Task: estimate the r2SCAN+SOC result for HfTiO₄ (I4₁/a).
Answer: unit cell volume 254.5 Å³ and number of atoms in the cell 24

Q: What does r2SCAN give for Sc5Al4 (C2/m)?
A: The unit cell volume (18 atoms) is 388.1 Å³.

Task: estimate the PBEsol result for LuSeH (P6̄m2).
Answer: unit cell volume 44.72 Å³ and number of atoms in the cell 3

Q: What does LDA give for LuGa₂AlS₆ (R3)?
A: The unit cell volume (hexagonal axes, 30 atoms) is 558.2 Å³.

Task: estimate the r2SCAN result for SrPt₂Al₂ (P4/nmm).
Answer: unit cell volume (10 atoms) 197.5 Å³

Task: estimate the PBEsol result for Sr₂Pt₃LiSn₄ (P4̄m2).
Answer: unit cell volume (Z = 1) 228.1 Å³ and volume per atom 22.81 Å³

Q: What does r2SCAN give for ThOs2Ge2 (P4/nmm)?
A: The unit cell volume is 184.5 Å³ and the number of formula units Z is 2.

Task: estimate the r2SCAN result for DyNiSi₂ (Cmcm).
Answer: unit cell volume 256.3 Å³, number of formula units Z 4 and volume per atom 16.02 Å³